| compound | symmetry | functional | r2SCAN gap without the coupling [eV] |
|---|---|---|---|
| rhombohedral C3H9B3Cl9N3Si3 | R3c | r²SCAN | 5.50 |
| triclinic C17H13F3O2S | P-1 | r²SCAN | 2.75 |
| monoclinic CuAlGe2S6 | C2/c | r²SCAN | 1.60 |
| trigonal SrPdWO6 | P312 | r²SCAN | 1.93 |
| monoclinic RbV2IO8 | C2/m | r²SCAN | 1.83 |
| AgGa5Se4S4 | P-42m | r²SCAN | 0.94 |
| orthorhombic YWN3 | Ama2 | r²SCAN | 1.77 |
| BaBS3 | P1 | r²SCAN | 1.90 |
| monoclinic Rb3BiCd2O6 | C2/m | r²SCAN | 1.57 |
| orthorhombic KNa2AgO2 | Pnnm | r²SCAN | 2.17 |
| monoclinic K2Tc3S6 | C2/c | r²SCAN | 1.27 |
| trigonal Ba2CaTe3 | P-3m1 | r²SCAN | 1.84 |